Compound  Space group  Case  Method  Remark  Result
monoclinic TaRbO3  -  Ba substituting for Rb, 4i position, fractional coordinates 0.34, 0, 0.26  r²SCAN with HSE06 band edges  further charges may be stable  unpaired electrons (charge +1) 0.00; unpaired electrons (charge 0) 1
VNaO3  Cmcm  -  r²SCAN+U+rVV10  -  bulk modulus 59 GPa